Calculated properties

compound, space group, theory, result
N8PbSi5, "Pm, monoclinic", GGA-PBE, volume of the conventional unit cell (14 atoms) 163.1 Å³
BLa2Si3, "Imm2, orthorhombic", r²SCAN+rVV10, volume of the conventional unit cell 233.3 Å³; number of formula units Z 2
AgCl3, R-3m, LAK, volume of the conventional unit cell (hexagonal axes) 327.9 Å³; number of formula units Z 3
SbSc4Te4, "C2/m, monoclinic", r²SCAN+rVV10, volume of the conventional unit cell 495.4 Å³; number of atoms in the cell 18
double perovskite AlH6K2Na, -, HSE, volume of the conventional unit cell (Z = 4) 526.0 Å³
GdPt8Sn, "Amm2, orthorhombic", r²SCAN, volume of the conventional unit cell (Z = 2) 331.8 Å³
AgGaO4Zn2, "P2/m, monoclinic", GGA-PBEsol, volume of the conventional unit cell (8 atoms) 90.11 Å³; volume per atom 11.26 Å³
Ag16Hg6NaO32Si8Tc, "C2, monoclinic", r²SCAN, volume of the conventional unit cell 1819 Å³; number of atoms in the cell 128
GaHg3La4, "R-3m, rhombohedral", optB88-vdW, volume of the conventional unit cell (hexagonal axes) 688.0 Å³; number of atoms in the cell 24
O8Sn3V, "P2, monoclinic", GGA-PBEsol, volume of the conventional unit cell (12 atoms) 136.8 Å³; volume per atom 11.40 Å³
AgCu4NiSn2, "R3m, rhombohedral", WC, "volume of the conventional unit cell (hexagonal axes, Z = 3) 345.7 Å³"
CdPbSe4Sn2, "Cccm, orthorhombic", PET-OMAD-S (machine-learned potential), volume of the conventional unit cell 827.3 Å³; number of formula units Z 4
Ir2Nb, "C2/m, monoclinic", BEEF-vdW, volume of the conventional unit cell 188.4 Å³; number of atoms in the cell 12
Mn2O7SiTe, "Cm, monoclinic", GGA-PBEsol, volume of the conventional unit cell (22 atoms) 260.2 Å³; volume per atom 11.83 Å³
YZr2Zn, Immm, r²SCAN, volume of the conventional unit cell 184.2 Å³; number of atoms in the cell 8; volume per atom 23.02 Å³
S4VZr, "P2/m, monoclinic", vdW-DF-C09, volume of the conventional unit cell (6 atoms) 113.5 Å³; volume per atom 18.91 Å³
Cu2O15V6, "P-1, triclinic", r²SCAN+U, volume of the conventional unit cell (23 atoms) 266.6 Å³
Mo2Pt2Se7Te, "P3m1, trigonal", DFT-LDA, volume of the conventional unit cell 246.9 Å³; number of atoms in the cell 12
C4MoSi2Zr, "P3m1, trigonal", r²SCAN, volume of the conventional unit cell (8 atoms) 99.81 Å³; volume per atom 12.48 Å³
Cl6HfLi2, "R-3, rhombohedral", SevenNet-l3i5+D3(BJ) (machine-learned potential), volume of the conventional unit cell (hexagonal axes) 593.3 Å³; number of formula units Z 3; volume per atom 21.97 Å³
C4H3BrN2, P21/c, rVV10, volume of the conventional unit cell (Z = 4) 483.1 Å³; volume per atom 12.08 Å³
L12 Ir3Sc, -, optB86b-vdW, volume of the conventional unit cell 60.48 Å³; number of atoms in the cell 4; volume per atom 15.12 Å³
HfS2Se2Ti, "P2/m, monoclinic", r²SCAN+D3(BJ), volume of the conventional unit cell 132.9 Å³; number of formula units Z 1
beta-brass (CuZn), Pm-3m, optB88-vdW, volume of the conventional unit cell 26.56 Å³; number of formula units Z 1